Formula	Symmetry	Theory	Result
claudetite I (arsenic(III) oxide)	-	r2SCAN+D4	unit cell volume 303.6 Å³; number of formula units Z 4; volume per atom 15.18 Å³
Pt4Ac7As6	R-3m	DFT (r2SCAN)	unit cell volume (hexagonal axes, 51 atoms) 1453 Å³
Be2TiN2	P63/mmc	r2SCANh	unit cell volume (10 atoms) 74.90 Å³
MgBAsO5	P3_121	hybrid DFT (HSE06)	cell volume (24 atoms) 247.6 Å³
VZnNa2F7	Imma	PBE+U	conventional cell volume (44 atoms) 594.4 Å³
Ni3CoGe2Si2	Pm	PET-OMat-S (machine-learned potential)	volume of the conventional unit cell 102.1 Å³; number of formula units Z 1
NbHTe2	R3m	r2SCAN+rVV10	unit-cell volume (hexagonal axes, 12 atoms) 247.2 Å³
KBaRuO4	Cmcm	DFT (r2SCAN)	cell volume (28 atoms) 412.2 Å³
SnPb	Pm-3m	r2SCAN+rVV10	unit cell volume (Z = 1) 57.10 Å³
CaYInTe3	Imm2	DFT (PBE)	unit cell volume 400.9 Å³; number of formula units Z 2
WNb2S2Se2Te2	P3m1	rVV10	unit-cell volume 421.5 Å³; number of atoms in the cell 18
Th2N2Te	I4/mmm	r2SCAN+rVV10	unit-cell volume (Z = 2) 218.6 Å³
Ti27S52	C2	r2SCAN+rVV10	volume of the unit cell (Z = 2) 3130 Å³
Ni2LaP2	I4/mmm	DFT-LDA	conventional cell volume 146.7 Å³; number of atoms in the cell 10
Sc2LiPSe2	P-3m1	r2SCAN+rVV10	conventional cell volume 118.3 Å³; number of formula units Z 1
CmZrO4	Fd-3m	DFT (r2SCAN)	cell volume V (96 atoms) 1155 Å³
MgNi2As2	C2/m	DFT (r2SCAN)	unit cell volume (Z = 2) 153.7 Å³
Al2In6Ba	P4/mmm	r2SCAN+SOC	unit cell volume 239.6 Å³; number of atoms in the cell 9
InGaN2	P3m1	DFT-LDA	volume of the conventional unit cell 52.71 Å³; number of formula units Z 1
C3H9BF3P	P2_1/m	r2SCAN+rVV10	unit cell volume (34 atoms) 304.0 Å³; volume per atom 8.940 Å³
Zn4CdS4Se	Imm2	DFT (r2SCAN)	cell volume (20 atoms) 425.2 Å³
RbAu3Ge	R3m	DFT-LDA	cell volume (hexagonal axes) 347.5 Å³; number of formula units Z 3
FeAlB	Pmma	DFT (r2SCAN)	cell volume V 174.6 Å³; number of formula units Z 6; volume per atom 9.700 Å³
Al3PtZr2	P6_3/mmc	DFT (r2SCAN)	volume of the conventional unit cell 206.2 Å³; number of atoms in the cell 12; volume per atom 17.18 Å³
ZnBa2O2BrCl	Cm	DFT-LDA	volume of the unit cell (Z = 2) 305.9 Å³; volume per atom 21.85 Å³
Ga3Sc2La	P4/mmm	r2SCAN+SOC	volume of the unit cell 126.7 Å³; number of atoms in the cell 6
SrCaSi	F-43m	DFT (PBEsol)	cell volume V (Z = 4) 392.5 Å³
Tc2HfPa	Fm-3m	r2SCAN+rVV10	unit cell volume (16 atoms) 296.2 Å³; volume per atom 18.51 Å³
Cd2Be3S5	I-4m2	hybrid DFT (HSE06)	cell volume (20 atoms) 364.3 Å³
Rh7Al	Fm-3m	DFT (r2SCAN)	cell volume V 438.3 Å³; number of atoms in the cell 32
cubic perovskite bismuth ferrite	-	DFT (PBE)	unit cell volume (5 atoms) 57.18 Å³
DyPm2K3Se6	C2/m	r2SCAN+rVV10	cell volume (Z = 2) 707.5 Å³